Calculated properties

Hg₈PdV₃ (space group P4/mmm, #123) was studied in optB88-vdW (remark: another spin order may be lower), where its net magnetic moment equals 9.44 μB/formula unit.
Within HSE06 hybrid DFT, ScMnAu4 (space group P4/mmm) (remark: other calculations of this phase find no net moment) is found to have a net magnetic moment of 4.08 μB/formula unit.
Within HSE03, O₈TaV₃ (space group Cmmm, #65) (remark: another spin order may be lower) is found to have a net magnetic moment of 4.00 μB/formula unit.
NbO₅V (space group Pnma, #62) was studied in PBE+U, where its net magnetic moment equals 0.00 μB/formula unit.
Within r2SCAN meta-GGA, Fe₁₃Ge₃ (space group Pm3̄m, #221) is found to have a net magnetic moment of 33.43 μB/formula unit.
Within BLYP, Heusler Ni2HfAl (space group Fm-3m) is found to have a net magnetic moment of 0.00 μB/formula unit.
B₂CuF₈ (space group C2/m, #12) was studied in r²SCAN+U+rVV10, where its net magnetic moment equals 1.00 μB/formula unit.
Within r2SCAN meta-GGA, Fe₄Re (space group Fmmm, #69) is found to have a net magnetic moment of 0.00 μB/formula unit.